Simulation summary

Sr4Ru3O12 (Pmn21, #31) by HSE => theoretical energy gap for one spin direction 1.33 eV
Ag3TcBr2Cl6 (C2/m, #12) by HSE => theoretical energy gap for one spin direction 1.88 eV
KMnZrSe3 (Cmcm, #63) by HSE => theoretical energy gap for one spin direction 1.60 eV
Ag6IrF12 (R-3, #148) by HSE => theoretical energy gap for one spin direction 3.74 eV
LiSrRu2O8 (C2/m, #12) by HSE => theoretical energy gap for one spin direction 3.62 eV
Li2CaYF8 (I-4) by HSE => theoretical energy gap for one spin direction 10.61 eV
Fr3KHg2F9 (P-3m1, #164) by HSE => theoretical energy gap for one spin direction 4.41 eV
Na3Sr(BO3)2 (P-3m1, #164) by HSE => theoretical energy gap for one spin direction 4.76 eV
Ag3Mg4Mo6O24 (P-1, #2) by HSE => theoretical energy gap for one spin direction 4.26 eV
K2Cu3ZnF12 (R-3m, #166) by HSE => theoretical energy gap for one spin direction 2.05 eV
Tl2AgMnCl6 (I4/m, #87) by HSE => theoretical energy gap for one spin direction 4.94 eV
Mn3Ta2Se8 (Pbam, #55) by HSE => theoretical energy gap for one spin direction 1.00 eV
K2CaCu3F12 (C2/m) by HSE => theoretical energy gap for one spin direction 2.31 eV
Cr5SnSe8 (Cm) by HSE => theoretical energy gap for one spin direction 1.69 eV
VMnCo4Si2 (R-3m, #166) by HSE => theoretical energy gap for one spin direction 1.62 eV
RbMg4Mn6O15 (Im-3m, #229) by HSE => theoretical energy gap for one spin direction 5.28 eV